manganese pyrovanadate (Mn₂V₂O₇) [C2/m]
functional: PET-OMat-S (machine-learned potential)
unit cell volume (22 atoms): 293.2 Å³

AgRu₂Ta [Fm3̄m]
functional: PBEsol
cell volume V: 243.1 Å³
number of atoms in the cell: 16
volume per atom: 15.19 Å³

hexagonal diamond silicon
functional: HSE06
volume of the conventional unit cell (4 atoms): 80.44 Å³

In₂La₄O [I4/mmm]
functional: HISS
conventional cell volume: 425.1 Å³
number of atoms in the cell: 14

LaSeBr [Pnma]
functional: r2SCAN
unit cell volume (Z = 4): 334.4 Å³
volume per atom: 27.87 Å³

BaAl2ZrO6 [P4/mmm]
functional: AM05
unit cell volume (Z = 1): 105.2 Å³
volume per atom: 10.52 Å³

AlIn₄N₃As₂ [R3m]
functional: PBE
unit cell volume (hexagonal axes, 30 atoms): 584.8 Å³

Na3Pu2VSe6 [C2/m]
functional: r2SCAN
unit cell volume: 595.2 Å³
number of formula units Z: 2

wolframite-type magnesium tungstate
functional: r2SCAN+U
cell volume V (Z = 2): 131.2 Å³
volume per atom: 10.93 Å³

Cd₄SSe₂Te [P3m1]
functional: r2SCAN
unit-cell volume: 236.7 Å³
number of formula units Z: 1

LaRuRhSiP [C2]
functional: MACE-MPA-0 (machine-learned potential)
cell volume V: 171.9 Å³
number of formula units Z: 2
volume per atom: 17.19 Å³

HfWO5 [I4mm]
functional: PET-OMat-S (machine-learned potential)
unit-cell volume (Z = 2): 277.1 Å³
volume per atom: 19.79 Å³

Sn₂CdHf₉ [P4/mmm]
functional: r2SCAN
unit cell volume (12 atoms): 256.9 Å³

BSCl [P21/m]
functional: rVV10
cell volume V (6 atoms): 111.8 Å³
volume per atom: 18.64 Å³

SnSi₃ [C2/m]
functional: PBEsol
unit cell volume (16 atoms): 369.1 Å³
volume per atom: 23.07 Å³

Co5O8 [F-43m]
functional: r2SCAN
volume of the unit cell: 503.4 Å³
number of atoms in the cell: 52

Al₃InN₂P₂ [P3m1]
functional: PET-MAD-S 1.6 (machine-learned potential)
unit-cell volume: 131.7 Å³
number of atoms in the cell: 8

Ba3SiCl2 [Immm]
functional: PET-MAD-S 1.6 (machine-learned potential)
unit cell volume: 439.6 Å³
number of formula units Z: 2

Sr₈PN₃I₄ [R3̄m]
functional: r2SCAN
volume of the unit cell (hexagonal axes, Z = 3): 1393 Å³
volume per atom: 29.02 Å³

RuVAs [F4̄3m]
functional: WC
unit-cell volume (Z = 4): 188.7 Å³

A15 V3Si [Pm-3n]
functional: HSE06
unit cell volume: 101.4 Å³
number of formula units Z: 2
volume per atom: 12.67 Å³

Mn₃Cs₂S₄ [Ibam]
functional: HSE06
volume of the conventional unit cell (36 atoms): 990.0 Å³

BeK₂Rb₂AsP [R3m]
functional: PBE0
unit cell volume (hexagonal axes): 747.9 Å³
number of formula units Z: 3

InSc₂YN₄ [P2/m]
functional: r2SCAN
volume of the unit cell (8 atoms): 100.6 Å³